Computed values

hexagonal BN
functional: LDA
cell volume: 35.13 Å³
number of atoms in the cell: 4
volume per atom: 8.783 Å³

Zr2PtIr3Si4 [No. 115]
functional: PBEsol
cell volume: 156.1 Å³
number of atoms in the cell: 10
volume per atom: 15.61 Å³

W7S30 [P1]
functional: HSE06+D3
cell volume: 792.9 Å³
number of formula units Z: 1
volume per atom: 21.43 Å³

BaSrGe3 [No. 63]
functional: r2SCAN
cell volume (Z = 4): 574.2 Å³

CuAgCr2Ti2S8 [Imm2]
functional: CHGNet 0.3.0 (machine-learned potential)
cell volume (Z = 2): 517.2 Å³

Ca3Pd2Ga3Ge [P-62m]
functional: PET-OMAD-S (machine-learned potential)
cell volume: 179.0 Å³
number of atoms in the cell: 9

RbPb2PBr2 [P-6m2]
functional: PBE
cell volume: 201.0 Å³
number of atoms in the cell: 6

MoP5O15 [No. 11]
functional: r2SCAN+U+rVV10
cell volume: 598.5 Å³
number of formula units Z: 2
volume per atom: 14.25 Å³

orthorhombic GeS [Pnma]
functional: revPBE
remark: it relaxed far from the starting structure
cell volume: 289.9 Å³
number of atoms in the cell: 8

BaCaTiZrO6 [No. 216]
functional: r2SCAN
cell volume: 529.2 Å³
number of atoms in the cell: 40

LaO(OH) [No. 4]
functional: r2SCAN+rVV10
cell volume (8 atoms): 104.7 Å³

InTe [P63/mmc]
functional: r2SCAN+rVV10
cell volume: 284.9 Å³
number of atoms in the cell: 8
volume per atom: 35.61 Å³

C6H14ClNO [No. 4]
functional: r2SCAN+rVV10
cell volume: 388.7 Å³
number of atoms in the cell: 46

Bi2Sb2Se3 [No. 166]
functional: r2SCAN+D3(BJ)
cell volume (hexagonal axes): 623.2 Å³
number of atoms in the cell: 21

Sc3Ga5BAl3N12 [No. 157]
functional: PBEsol
cell volume (24 atoms): 270.8 Å³
volume per atom: 11.28 Å³

SrPtAl2 [No. 166]
functional: PET-OMat-S (machine-learned potential)
cell volume (hexagonal axes): 279.4 Å³
number of atoms in the cell: 12

alpha-MoSi2
functional: PET-OMAD-S (machine-learned potential)
cell volume (Z = 2): 79.64 Å³

RuIr [No. 123]
functional: PBE
cell volume (2 atoms): 28.17 Å³

Cs2SiF2Br2Cl2 [No. 69]
functional: PBEsol
cell volume: 1052 Å³
number of atoms in the cell: 36

BiGa2Te4 [No. 126]
functional: r2SCAN+rVV10
cell volume (28 atoms): 921.8 Å³
volume per atom: 32.92 Å³

MgYAlGe2 [No. 156]
functional: MS-B86bl
cell volume: 109.9 Å³
number of formula units Z: 1

TlCaCdBr5 [No. 15]
functional: r2SCAN+rVV10
cell volume (Z = 4): 1097 Å³

SrAu3Sc4O12 [No. 204]
functional: r2SCAN
cell volume (40 atoms): 484.0 Å³

GeSi2 [No. 156]
functional: GFN1-xTB (tight binding)
cell volume: 136.3 Å³
number of formula units Z: 2
volume per atom: 22.72 Å³